Simulation summary

| formula | symmetry | method | result |
|---|---|---|---|
| LiMgPdSn-type MnFeNiGa | - | r2SCAN | energy above hull 109 meV/atom; cohesive energy 4.01 eV/atom; states at Fermi level 0.46 per eV per atom; unenhanced Sommerfeld coefficient 4.36 mJ/(mol K²); density 8.16 g/cm³ |
| Mn2Al | I4/mmm | r²SCAN+DMFT at 600 K with a fixed double counting | magnetic ions' share of the states at the poorer edge of the gap by DMFT, taken as 0 if there is no gap or a wide band sets it 0.00 %; electronic heat capacity coefficient by DMFT 22.62 mJ/(mol K²) |
| TiCoGe | P63/mmc | PBEsol+DMFT | electronic heat capacity coefficient γ 8.898 mJ/(mol K²) |
| MnV2O5 | Cmcm | r²SCAN+U | isochoric heat capacity (50 K) 13.6 J/(mol K); isochoric heat capacity (100 K) 52.8 J/(mol K); isochoric heat capacity (200 K) 116.8 J/(mol K); isochoric heat capacity (298 K) 150.4 J/(mol K); isochoric heat capacity (600 K) 184.0 J/(mol K); isochoric heat capacity (1000 K) 193.6 J/(mol K) |
| LaY2ScBi4 | P2/m | r²SCAN+rVV10 | energy above hull 41 meV/atom; cohesive energy 4.49 eV/atom; states at Fermi level 0.12 per eV per atom; unenhanced Sommerfeld coefficient 2.32 mJ/(mol K²); density 7.90 g/cm³; formation energy with spin-orbit coupling -1.055 eV/atom |
| CaThGe3O9 | R-3 | r²SCAN, harmonic, at constant volume | harmonic heat capacity at 298 K by r2SCAN 258 J/(mol K) |
| NiSi2P3 | Imm2 | r2SCAN | isochoric heat capacity (50 K) 16.8 J/(mol K); isochoric heat capacity (100 K) 49.8 J/(mol K); isochoric heat capacity (200 K) 99.0 J/(mol K); isochoric heat capacity (298 K) 121.8 J/(mol K); isochoric heat capacity (600 K) 141.6 J/(mol K); isochoric heat capacity (1000 K) 147.0 J/(mol K) |
| Sr2Au5Al5 | Amm2 | r2SCAN | energy above hull 1 meV/atom; cohesive energy 3.89 eV/atom; states at Fermi level 0.30 per eV per atom; unenhanced Sommerfeld coefficient 8.5 mJ/(mol K²); density 8.70 g/cm³; formation energy with spin-orbit coupling -0.696 eV/atom |